Calculated properties

* Gd2CCl in R-3m: DFT-r2SCAN plasma frequency 3.06 eV, root-mean-square Fermi velocity 5.51 ×10⁵ m/s, figure of merit ρ0λ 30.0 ×10⁻¹⁶ Ω m², lowest Drude plasma frequency 1.99 eV, largest principal plasma frequency 3.47 eV, resistivity × MFP along the best axis 24.2 ×10⁻¹⁶ Ω m²
* In-Mg-Si-O glass (cation ratio In:Mg:Si = 56:24:20): r2SCAN+rVV10 (remark: a learned potential made the glass) average BEC of In 3.16 e, average BEC of Mg 2.11 e, average BEC of O -1.97 e, average BEC of Si 3.18 e